DFT results

Crystal & Space group & Functional & Result \\
\hline
Na(O2)4 & R-3m & DFT (r2SCAN) & volume of the conventional unit cell (hexagonal axes) 405.0 Å³; number of atoms in the cell 27 \\
TiPt3Se4Te4 & P3m1 & PBE+D3(BJ) & volume of the conventional unit cell (Z = 1) 267.1 Å³ \\